Computed values

DyFe2Co2B (Cmm2) by r2SCAN+DMFT at 600 K with a fixed double counting, paramagnetic, with an assumed rate for phonons → resistivity at 600 K by DMFT 136 μΩ cm, paramagnet's Seebeck coefficient at 600 K by DMFT -2 μV/K